Calculated properties

* La5Ga2Sn [I4/mcm, #140]: r2SCAN meta-GGA total spin moment 0.37 μB/formula unit
* Ag14Sb12O37 [P1, #1]: r2SCAN meta-GGA total magnetic moment 0.00 μB per formula unit
* HfVMn2 [Fm-3m, #225]: GGA-PBEsol (remark: the magnetic order is undecided) total spin moment per formula unit 0.49 μB
* In2VTe4 [P-3m1]: r2SCAN+rVV10 (remark: the magnetic order is undecided) total spin moment 0.00 μB per formula unit